CrSbS2 [Pc, #7] by r²SCAN+rVV10 -> average Bader volume per Cr atom 9.3 Å^3, average Bader volume per Sb atom 27.3 Å^3, average Bader volume per S atom 22.0 Å^3
HgInPSe [R3m, #160] by PBEsol+D3(BJ) -> theoretical electronic band gap 0.00 eV
ordered FeTe0.5S1.5 [Pm, #6] by r²SCAN -> rigidity modulus 35.3 GPa, Young's modulus 88.1 GPa, Poisson's ratio 0.25, mass per unit volume 4.85 g/cm3, modulus of hydrostatic compression 55.6 GPa, A^U 1.1
half-Heusler TaIrGe, -2% (110) biaxial strain by SCAN+rVV10 -> mean atomic volume 16.9 Å³/atom
Co4Zn [I4/m, #87], 8 GPa by PBEsol -> minimum optical phonon frequency ω_min at the Γ point (imaginary modes negative) 192.1 cm^-1
Sr2CaP2 [Ibam, #72], Ca self-interstitial by r²SCAN+rVV10 with HSE06 band edges (remark: further charges may be stable) -> N_unpaired (q = +2) 0.00, N_unpaired (q = +1) 1, N_unpaired (q = 0) 2
Ag2GaAlS4 [I-4] by HSE06 -> theoretical electronic band gap 2.70 eV
ordered Mg0.75Zn0.25Cl2 [R-3m, #166] by HSE06 -> theoretical monolayer energy gap 6.31 eV
Sr2CuF8 [P-1, #2] by HSE06 -> max. abs. magnetic moment per F atom (within atomic spheres) 0.48 μB
ordered Sr0.5Ca0.5O [R-3m, #166], (11-20) in-plane biaxial strain of -4.5%, no out-of-plane cell relaxation by PBEsol -> theoretical min. direct gap 3.238 eV
Pd2AgGa [P4/mmm, #123] by PET-OMat-S (machine-learned potential) -> minimum optical phonon frequency ω_min at the Γ point (imaginary modes negative) 91.54 cm^-1
Cu2ScGaO4 [P-3m1, #164] by r²SCAN -> rms atomic displacement of copper per Cartesian direction at 0 K 0.050 Å, rms atomic displacement of scandium per Cartesian direction at 0 K 0.042 Å, rms atomic displacement of gallium per Cartesian direction at 0 K 0.037 Å, rms atomic displacement of oxygen per Cartesian direction at 0 K 0.052 Å